First-principles data

r2SCAN+rVV10 run on C11H20Cl3GaN2 in P-1, No. 2 finished: energy above the convex hull = 102 meV/atom, E_coh = 4.30 eV/atom, volumetric mass density = 1.61 g cm⁻³
r2SCAN+U+rVV10 run on NaMnInCl6 in P4_2nm, No. 102 finished: energy above the convex hull = 25 meV/atom, volumetric mass density = 3.11 g cm⁻³
r2SCAN+rVV10 run on Ba2In5P5 in Pnma, No. 62 finished: energy above the convex hull = 0.0 meV/atom, E_coh = 3.66 eV/atom, volumetric mass density = 5.27 g cm⁻³
r2SCAN+U+rVV10 run on BiFe2Cl8 in C2/m finished: energy above the convex hull = 119 meV/atom, volumetric mass density = 3.34 g cm⁻³, ΔH_f (incl. SOC) = -0.974 eV/atom
DFT-r2SCAN run on LiCdScF6 in P-31c, No. 163 finished: energy above the convex hull = 21 meV/atom, E_coh = 4.74 eV/atom, volumetric mass density = 4.09 g cm⁻³
r2SCAN+rVV10 run on Tl2CeScTe4 in P2/m finished: energy above the convex hull = 21 meV/atom, E_coh = 4.05 eV/atom, volumetric mass density = 6.76 g cm⁻³, ΔH_f (incl. SOC) = -1.102 eV/atom
DFT-r2SCAN run on Al2(SeO3)3 (aluminium selenite) in P6_3/m, No. 176 finished: energy above the convex hull = 0.0 meV/atom, E_coh = 4.57 eV/atom, volumetric mass density = 3.90 g cm⁻³
DFT-r2SCAN run on Lu6IO12 in R-3 finished: energy above the convex hull = 2 meV/atom, E_coh = 6.36 eV/atom, volumetric mass density = 9.17 g cm⁻³, ΔH_f (incl. SOC) = -3.128 eV/atom
r2SCAN+rVV10 run on CsNaPdAs2 in Cmcm, No. 63 finished: energy above the convex hull = 1 meV/atom, E_coh = 3.10 eV/atom, volumetric mass density = 5.14 g cm⁻³
DFT-r2SCAN run on La5GdN6 in P1, No. 1 finished: energy above the convex hull = 16 meV/atom, E_coh = 5.92 eV/atom, volumetric mass density = 7.11 g cm⁻³
r2SCAN+rVV10 run on ordered TlI0.8Br0.2 in Immm, No. 71 finished: energy above the convex hull = 27 meV/atom, E_coh = 2.65 eV/atom, volumetric mass density = 6.56 g cm⁻³, ΔH_f (incl. SOC) = -0.660 eV/atom
DFT-r2SCAN run on Rb2ReF6 in P-3m1, No. 164 finished: energy above the convex hull = 0.0 meV/atom, E_coh = 4.37 eV/atom, volumetric mass density = 5.27 g cm⁻³, ΔH_f (incl. SOC) = -2.777 eV/atom
r2SCAN+rVV10 run on Cs3TlCe2S6 in C2/m, No. 12 finished: energy above the convex hull = 34 meV/atom, E_coh = 4.32 eV/atom, volumetric mass density = 4.75 g cm⁻³, ΔH_f (incl. SOC) = -1.657 eV/atom
DFT-r2SCAN run on GaAl2N3 in Cc, No. 9 finished: energy above the convex hull = 18 meV/atom, E_coh = 5.35 eV/atom, volumetric mass density = 4.27 g cm⁻³
r2SCAN+rVV10 run on K2SiO2(OH)2·5H2O in P2_1, No. 4 finished: energy above the convex hull = 0.0 meV/atom, E_coh = 3.98 eV/atom, volumetric mass density = 1.92 g cm⁻³
r2SCAN+rVV10 run on AgHg3Cl8 in P-1, No. 2 finished: energy above the convex hull = 18 meV/atom, E_coh = 2.08 eV/atom, volumetric mass density = 5.33 g cm⁻³, ΔH_f (incl. SOC) = -0.753 eV/atom
r2SCAN+rVV10 run on Cs5Am2S4AtCl8 in Immm, No. 71 finished: energy above the convex hull = 38 meV/atom, volumetric mass density = 4.34 g cm⁻³, ΔH_f (incl. SOC) = -1.916 eV/atom
r2SCAN+U run on PbCo2(HPO4)(PO4)(OH)·H2O in P2_1/m, No. 11 finished: energy above the convex hull = 0.0 meV/atom, volumetric mass density = 4.78 g cm⁻³, ΔH_f (incl. SOC) = -1.761 eV/atom
r2SCAN+rVV10 run on AgSeO3 in P-1, No. 2 finished: energy above the convex hull = 105 meV/atom, E_coh = 3.40 eV/atom, volumetric mass density = 4.84 g cm⁻³
r2SCAN+rVV10 run on C15H8N2OS in P2_1, No. 4 finished: energy above the convex hull = 273 meV/atom, E_coh = 5.52 eV/atom, volumetric mass density = 1.50 g cm⁻³
r2SCAN+rVV10 run on Cs2PtI4 in I4/mmm finished: energy above the convex hull = 72 meV/atom, E_coh = 2.99 eV/atom, volumetric mass density = 4.71 g cm⁻³, ΔH_f (incl. SOC) = -1.038 eV/atom
DFT-r2SCAN run on LaSi2P6 in Cmc21 finished: energy above the convex hull = 0.0 meV/atom, E_coh = 4.30 eV/atom, volumetric mass density = 3.34 g cm⁻³
DFT-r2SCAN run on Li4InTcO6 in C2, No. 5 finished: energy above the convex hull = 59 meV/atom, E_coh = 4.60 eV/atom, volumetric mass density = 4.79 g cm⁻³
DFT-r2SCAN run on PbRe2O8 in P31m finished: energy above the convex hull = 0.0 meV/atom, E_coh = 5.44 eV/atom, volumetric mass density = 6.78 g cm⁻³, ΔH_f (incl. SOC) = -1.698 eV/atom; vs observed: PbRe2O8 (phase not stated): density = 6.93 g/cm³